DFT results

Q: What does r2SCAN meta-GGA give for MoSi2-type FeAl₂?
A: The rms displacement along one axis at 0 K (Fe) is 0.037 Å and the rms displacement along one axis at 0 K (Al) is 0.047 Å.

Q: What does r2SCAN+rVV10 give for MgZrCl6 [P-31c]?
A: The rms displacement along one axis at 0 K (Mg) is 0.064 Å, the rms displacement along one axis at 0 K (Zr) is 0.044 Å and the rms displacement along one axis at 0 K (Cl) is 0.062 Å.

Task: estimate the r2SCAN+U result for ScGaCr₂O₆ [No. 146].
Answer: rms displacement along one axis at 0 K (Sc) 0.039 Å, rms displacement along one axis at 0 K (Ga) 0.035 Å, rms displacement along one axis at 0 K (Cr) 0.035 Å and rms displacement along one axis at 0 K (O) 0.051 Å

Q: What does r2SCAN meta-GGA give for Ba₂CuO₃ [No. 71]?
A: The rms displacement along one axis at 0 K (Ba) is 0.036 Å, the rms displacement along one axis at 0 K (Cu) is 0.040 Å and the rms displacement along one axis at 0 K (O) is 0.063 Å.

Task: estimate the r2SCAN meta-GGA result for Ag₂AlF₅ [No. 71].
Answer: rms displacement along one axis at 0 K (Ag) 0.046 Å, rms displacement along one axis at 0 K (Al) 0.046 Å and rms displacement along one axis at 0 K (F) 0.066 Å

Task: estimate the r2SCAN+U result for NiMnO2F2 [P2/c].
Answer: rms displacement along one axis at 0 K (Ni) 0.038 Å, rms displacement along one axis at 0 K (Mn) 0.035 Å, rms displacement along one axis at 0 K (O) 0.052 Å and rms displacement along one axis at 0 K (F) 0.056 Å

Q: What does r2SCAN+rVV10 give for Na3GdBr6 [P21/c]?
A: The rms displacement along one axis at 0 K (Na) is 0.085 Å, the rms displacement along one axis at 0 K (Gd) is 0.041 Å and the rms displacement along one axis at 0 K (Br) is 0.057 Å.

Task: estimate the r2SCAN+rVV10 result for Ba4P2S [Fd-3m].
Answer: rms displacement along one axis at 0 K (Ba) 0.044 Å, rms displacement along one axis at 0 K (P) 0.061 Å and rms displacement along one axis at 0 K (S) 0.064 Å

Task: estimate the r2SCAN+U+rVV10 result for Tl₂Mn₃Cl₈ [No. 12].
Answer: rms displacement along one axis at 0 K (Tl) 0.048 Å, rms displacement along one axis at 0 K (Mn) 0.054 Å and rms displacement along one axis at 0 K (Cl) 0.063 Å

Task: estimate the r2SCAN meta-GGA result for L12 YPd₃.
Answer: rms displacement along one axis at 0 K (Y) 0.038 Å and rms displacement along one axis at 0 K (Pd) 0.038 Å

Task: estimate the r2SCAN meta-GGA result for LaMg₂TaN₄ [No. 31].
Answer: rms displacement along one axis at 0 K (La) 0.035 Å, rms displacement along one axis at 0 K (Mg) 0.051 Å, rms displacement along one axis at 0 K (Ta) 0.028 Å and rms displacement along one axis at 0 K (N) 0.056 Å

Q: What does r2SCAN+rVV10 give for GaCrSe₃ [No. 36]?
A: The rms displacement along one axis at 0 K (Ga) is 0.044 Å, the rms displacement along one axis at 0 K (Cr) is 0.043 Å and the rms displacement along one axis at 0 K (Se) is 0.042 Å.